DFT results

Ca2CdSe3 (Immm); r²SCAN+D3(BJ)-ATM; lowest zone-centre optic mode frequency (negative when imaginary): -65.58 cm⁻¹
lanthanum bromide (LaBr$_2$) (R3m, No. 160); r²SCAN+D3(BJ); lowest zone-centre optic mode frequency (negative when imaginary): 79.16 cm⁻¹
lutetium tungsten fluoride (LuWF$_6$) (Fm$\bar{3}$m, No. 225); DFT-PBEsol; lowest zone-centre optic mode frequency (negative when imaginary): 56.04 cm⁻¹
gallium telluride (Ga$_2$Te$_3$) (Imm2, No. 44); DFT-PBEsol; lowest zone-centre optic mode frequency (negative when imaginary): 22.72 cm⁻¹
Sc2TeSe3 (P1), -4.5% biaxial strain in the (010) plane; SOGGA; lowest zone-centre optic mode frequency (negative when imaginary): 39.33 cm⁻¹
ZrSi$_2$CGe$_2$ (Imm2, No. 44); PET-MAD-S 1.6 (machine-learned potential); lowest zone-centre optic mode frequency (negative when imaginary): 74.79 cm⁻¹
CdCuAgSiSe$_4$ (I$\bar{4}$, No. 82), +3.6% axial strain in the [110] direction; DFT-HSE06; lowest zone-centre optic mode frequency (negative when imaginary): 37.91 cm⁻¹
Co$_2$Si$_2$Ge (P$\bar{3}$m1, No. 164); HSE12; lowest zone-centre optic mode frequency (negative when imaginary): 158.3 cm⁻¹
Ga2BiSbSe8 (Cmmm); DFT-r2SCAN; lowest zone-centre optic mode frequency (negative when imaginary): -83.46 cm⁻¹
Cu$_2$BaAsP (I4mm, No. 107); PET-OMAD-S (machine-learned potential); lowest zone-centre optic mode frequency (negative when imaginary): 23.79 cm⁻¹
GaAlAsSb (Pmc21); DFT-HSE06; lowest zone-centre optic mode frequency (negative when imaginary): 53.96 cm⁻¹
W2Ru5Ir (Amm2); PET-OMAD-S (machine-learned potential); lowest zone-centre optic mode frequency (negative when imaginary): 85.68 cm⁻¹
Sc-Ru-In compound Sc$_2$Ru$_3$In (Cmmm, No. 65); PET-MAD-S 1.6 (machine-learned potential); lowest zone-centre optic mode frequency (negative when imaginary): 83.62 cm⁻¹
RuGe2 (C2/m); HSE03; lowest zone-centre optic mode frequency (negative when imaginary): 125.9 cm⁻¹
ottemannite (Sn2S3) (Pnma), +0.5% uniaxial strain along [010]; PBEsol0; lowest zone-centre optic mode frequency (negative when imaginary): 31.12 cm⁻¹
Nb-Cr-Mn compound Nb$_2$CrMn (Fm$\bar{3}$m, No. 225); DFT (LDA); lowest zone-centre optic mode frequency (negative when imaginary): 242.1 cm⁻¹